Calculated properties

DFT (LDA) predicts that SnTeS (P42mc) (remark: doubtful: it relaxed to a cell whose proportions differ from the given one's by over 8%) has a cell volume V (6 atoms) of 170.8 Å³ and a volume per atom of 28.46 Å³.

MACE-MPA-0 (machine-learned potential) predicts that Pb₅S₃Se₂ (Immm) has a cell volume V of 569.3 Å³ and a number of formula units Z of 2.

DFT (r2SCAN) gives SrAgCuGe2 (I-4m2) a cell volume V of 200.2 Å³, a number of formula units Z of 2 and a volume per atom of 20.02 Å³.

MACE-MPA-0 (machine-learned potential) gives body-centered cubic niobium a cell volume V (2 atoms) of 36.50 Å³.

rVV10 gives Al₅Co₂Ti₄ (P2/m) a cell volume V of 170.4 Å³ and a number of atoms in the cell of 11.

DFT (PBEsol) predicts that Al₂GaP₃ (P6₃mc) has a cell volume V of 244.2 Å³, a number of atoms in the cell of 12 and a volume per atom of 20.35 Å³.

DFT (r2SCAN) gives TiIn₂Br₂I₄ (C2/m) a cell volume V of 653.5 Å³ and a number of atoms in the cell of 18.

DFT (PBE) predicts that Al₈Cr₄Nd (I4/mmm) has a cell volume V (Z = 2) of 411.1 Å³ and a volume per atom of 15.81 Å³.

DFT (r2SCAN) predicts that FeN (iron mononitride) (F4̄3m) has a cell volume V of 87.60 Å³, a number of formula units Z of 4 and a volume per atom of 10.95 Å³.

MACE-MPA-0 (machine-learned potential) gives Ni6Ge2P (P-62m) a cell volume V of 106.2 Å³ and a number of formula units Z of 1.

DFT (PBEsol) predicts that Pd₅CuP₂As₂ (Fmm2) has a cell volume V of 696.3 Å³, a number of formula units Z of 4 and a volume per atom of 17.41 Å³.

PET-OMat-S (machine-learned potential) gives Na2NiAs2 (Cmcm) a cell volume V (20 atoms) of 424.9 Å³.

AM05 predicts that TiZnCu₂S₄ (I4̄2m) has a cell volume V (Z = 2) of 300.0 Å³.

GFN1-xTB (tight binding) gives Ge₃Si₂ (Imma) a cell volume V of 467.5 Å³ and a number of formula units Z of 4.

rVV10 gives HfZrPtSe6 (Cm) a cell volume V (18 atoms) of 444.2 Å³.

DFT (r2SCAN) predicts that Ga₃Cu₂NiZrSc₂ (Amm2) has a cell volume V (Z = 2) of 285.7 Å³.